Computed values

[MACE-MPA-0 (machine-learned potential)] YSn (space group Cmcm): cell volume = 221.2 Å³, number of formula units Z = 4, volume per atom = 27.65 Å³
[AM05] rock-salt NaCl (space group Fm-3m, #225): volume of the conventional unit cell (8 atoms) = 183.2 Å³
[PET-OMat-S (machine-learned potential)] Ga2InPAs2 (space group P3m1, #156): unit cell volume (6 atoms) = 148.4 Å³, volume per atom = 24.73 Å³
[r2SCAN meta-GGA] TcRe4 (space group R-3m, #166): unit cell volume (hexagonal axes, 15 atoms) = 219.3 Å³, volume per atom = 14.62 Å³
[r2SCAN+U+rVV10] TlCrCl3 (space group P21/c): unit cell volume = 493.4 Å³, number of formula units Z = 4
[SevenNet-0+D3(BJ) (machine-learned potential)] SnGeO4 (space group C2/m, #12): unit cell volume = 322.7 Å³, number of atoms in the cell = 24
[r2SCAN+rVV10] MoGeSi (space group Fmm2, #42): cell volume V (36 atoms) = 507.7 Å³
[DFT (PBEsol)] RuMo3 (space group P21/m): volume of the unit cell = 120.0 Å³, number of atoms in the cell = 8, volume per atom = 15.00 Å³